Simulation summary

- Sc2AuZn [P4/mmm]: DFT (r2SCAN) permittivity at 633 nm (ε1) -2.0, permittivity at 633 nm (ε2) 11
- TiPd [P4/mmm]: DFT (r2SCAN) lattice constant a 2.815 Å, lattice constant c 3.860 Å, density 8.373 g/cm³, mean distance to the nearest neighbour 2.773 Å, shortest distance between two atoms 2.773 Å
- Ti6Ba2O13 [C2/m]: r²SCAN+U vibrational free energy (50 K) 65 meV/atom, vibrational free energy (100 K) 64 meV/atom, vibrational free energy (200 K) 55 meV/atom, vibrational free energy (298 K) 39 meV/atom, vibrational free energy (600 K) -47 meV/atom, vibrational free energy (1000 K) -216 meV/atom
- CsCo2Se2 [I4/mmm]: DFT (r2SCAN) net magnetic moment 0.00 μB per atom
- AlAuS2 [R-3m]: DFT (r2SCAN) electronic permittivity 7.03, ionic permittivity 2.68, refractive index 2.65, birefringence 0.363, reflectance below the gap 0.205, electronic polarisability 12.4 Å³ per formula unit
- Al5AuNiLa [Imm2]: DFT (r2SCAN) nearest neighbours (Ni–Al) 2.27 Å, nearest neighbours (Au–Al) 2.47 Å, nearest neighbours (La–Ni) 3.21 Å
- Nb5TiGe2 [Amm2]: PET-MAD-S 1.6 (machine-learned potential) shear modulus (Hill average) 29.21 GPa, Young's modulus (Hill average) 82.42 GPa, highest zone-centre vibration of the computed cell 251.3 cm⁻¹, energy of mixing from Ti3Ge and Nb3Ge in the Cmcm structure 18.43 meV/atom, Poisson's ratio (Hill average) 0.411, longitudinal speed of sound in a polycrystal 4.895 km/s
- Zn3NiAl4 [P4/mmm]: PBEsol+DMFT largest lasting moment of a d shell in the paramagnet 0.036 μB, largest instantaneous moment of a d shell 0.909 μB, mass enhancement of the quasiparticles 1.032
- Ba3IrO6 [C2/m]: DFT (r2SCAN) (remark: has imaginary modes; without LO-TO splitting) highest zone-center phonon frequency 723 cm⁻¹
- AuPdF5 [P-1]: DFT (r2SCAN) electron mass (at 2° from [01−1]) 2.3 m_e, electron mass (at 8° from [011]) 4.0 m_e
- HfP2O6F2 [P-3m1]: r²SCAN+rVV10 vibrational free energy (50 K) 90 meV/atom, vibrational free energy (100 K) 88 meV/atom, vibrational free energy (200 K) 78 meV/atom, vibrational free energy (298 K) 61 meV/atom, vibrational free energy (600 K) -21 meV/atom, vibrational free energy (1000 K) -181 meV/atom
- NiHfGe [Pnma], XPS Ge 3d signal, reference: germanium, in space group 227: DFT (r2SCAN) binding energy from the Fermi level 28.43 eV, binding energy shift -0.93 eV, initial state part of the shift -0.77 eV, screening part of the shift -0.16 eV